Calculated properties

B2 cobalt aluminide (CoAl) [Pm-3m], applied [110]–[001] shear of +3.6% | PBEsol+DMFT | electronic heat capacity coefficient 2.156 mJ/(mol K²)
S3Se2TeTi3 [R3] | PBEsol+DMFT | electronic heat capacity coefficient 5.760 mJ/(mol K²)
Ti4CrN4 [I4/m], +1.2% biaxial strain in the (001) plane | PBEsol+DMFT | electronic heat capacity coefficient 22.185 mJ/(mol K²)
CuNNb3 [Pm-3m], same cell size and shape as Nb3AuN | PBEsol+DMFT | electronic heat capacity coefficient 13.385 mJ/(mol K²)
Ag3RuF7 [Cm] | PBEsol+DMFT | electronic heat capacity coefficient 47.70 mJ/(mol K²)
HfIrCoIn [F-43m], (110) surface, 4.5 Å film | PBEsol+DMFT | electronic heat capacity coefficient 6.804 mJ/(mol K²)
AgAl2NiTi2 [P-6m2] | PBEsol+DMFT | electronic heat capacity coefficient 16.962 mJ/(mol K²)
ordered W0.25Mo0.75N [Pmm2] | PBEsol+DMFT | electronic heat capacity coefficient 2.942 mJ/(mol K²)
AgInTi [C2/m] | PBEsol+DMFT | electronic heat capacity coefficient 14.178 mJ/(mol K²)
WMo2Ni [I4/mmm] | PBEsol+DMFT | electronic heat capacity coefficient 9.800 mJ/(mol K²)
Ge2Ru3Sc3Si(10-10) surface [P-62m], 6.0 Å thin film | PBEsol+DMFT | electronic heat capacity coefficient 18.153 mJ/(mol K²)
TiTaCo4Pt2 [Pmm2] | PBEsol+DMFT | electronic heat capacity coefficient 28.992 mJ/(mol K²)